DFT results

[DFT-r2SCAN] SrZn2P2 (P-3m1, trigonal): highest polar longitudinal frequency = 321 cm-1
[DFT-r2SCAN] Ba2Y(CO3)2F3 (Pbcn, orthorhombic): highest polar longitudinal frequency = 1588 cm-1
[r²SCAN+U and HSE06] CaLaMo2O8 (I-4, tetragonal): highest polar longitudinal frequency = 884 cm-1
[DFT-r2SCAN] Na2SnTeO6 (P2_1/c, monoclinic): highest polar longitudinal frequency = 814 cm-1
[r²SCAN+rVV10 and HSE06] C4H12Cl2FeO4 (P2_1/c, monoclinic): highest polar longitudinal frequency = 3498 cm-1
[r²SCAN and r²SCAN+rVV10] C2H4Cl2Pt (P-1, triclinic): highest polar longitudinal frequency = 3231 cm-1
[r²SCAN and r²SCAN+rVV10] SnS2 (R-3m, rhombohedral): highest polar longitudinal frequency = 360 cm-1
[DFT-r2SCAN] Ca2TeO5 (C2/c, monoclinic): highest polar longitudinal frequency = 786 cm-1
[r²SCAN and HSE06] ericlaxmanite (Cu4O(AsO4)2): highest polar longitudinal frequency = 919 cm-1
[DFT-r2SCAN] La2Al2GeS8 (Cmc21): highest polar longitudinal frequency = 502 cm-1
[r²SCAN and r²SCAN+rVV10] GaTe (R-3m): highest polar longitudinal frequency = 204 cm-1
[DFT-r2SCAN] Ba2Zn2ClF7 (P2_1/m, monoclinic): highest polar longitudinal frequency = 503 cm-1
[r²SCAN+U and HSE06] AgZnCo2F8 (Cmmm, orthorhombic): highest polar longitudinal frequency = 503 cm-1
[r²SCAN+U and HSE06] CsMnP4O12 (P21): highest polar longitudinal frequency = 1351 cm-1
[r²SCAN and r²SCAN+rVV10] Janus SnSeS (P3m1): highest polar longitudinal frequency = 329 cm-1
[DFT-r2SCAN] BaNb2O3(PO4)2 (R-3c, rhombohedral): highest polar longitudinal frequency = 1191 cm-1